Simulation summary

compound; theory; remark; result
SrZnO2(001) on top of BAs(111)B; r2SCAN+rVV10; -; "separation work 2.05 J/m²; minimum interfacial distance 1.36 Å; interface dipole Δ -2.48 eV"
Pt(111) on top of Ag2SO4(001); r2SCAN+rVV10; this method failed a lab check: work of separation; separation work 1.29 J/m²
Cu(111) on top of ZnGeO3(0001); r2SCAN+rVV10; this method failed a lab check: work of separation; separation work 1.07 J/m²
Sc(0001) bonded to Ta-terminated CuAl2-structured Ta2B(001); r2SCAN+rVV10; -; "ideal work of separation (W_sep) 3.44 J/m²; W_adh (upper limit 2 × metal surface energy) 3.00 J/m²; wetting angle θ 0 °; interface distance d_int 2.59 Å"
TiGe2(111) on top of NaInS2(10-14); r2SCAN+rVV10; this method failed a lab check: work of separation; separation work 0.40 J/m²
R32 Ni3S2(10-11) on Fm-3m ErSb(100), fit 2; r2SCAN+rVV10; -; "separation work 1.05 J/m²; minimum interfacial distance 2.55 Å; V_CPD 0.565 eV"
Mo(110) on Ti2N(101) (anti-rutile structure); r2SCAN+rVV10; -; "ideal work of separation (W_sep) 3.77 J/m²; W_adh (upper limit 2 × metal surface energy) 3.77 J/m²; wetting angle θ 83.3 °; interface distance d_int 1.95 Å"
BaSe(100) on top of Ga2AsP(100) [zincblende (110)], coincidence cell 3; r2SCAN+rVV10; -; "separation work 0.461 J/m²; minimum interfacial distance 2.57 Å; interface dipole Δ -1.52 eV"
P63/mmc MoS2(0001) on R-3 La4Ti3O12(0001); r2SCAN+rVV10; -; "separation work 0.496 J/m²; minimum interfacial distance 3.20 Å; interface dipole Δ 0.321 eV"
PtAs2(100) on top of HfS2(0001); r2SCAN+rVV10; -; "separation work 0.286 J/m²; minimum interfacial distance 2.73 Å; interface dipole Δ -0.228 eV"
Fd-3m Bi2Sn2O7(110) on F-43m ZnTe(110); r2SCAN+rVV10; -; "separation work 0.45 J/m²; minimum interfacial distance 1.96 Å; interface dipole Δ -0.27 eV"
P-3m1 Nd2O2Se(0001) on Imma Ca3GeO(110); r2SCAN+rVV10; -; "separation work 1.46 J/m²; minimum interfacial distance 2.20 Å; interface dipole Δ -0.95 eV"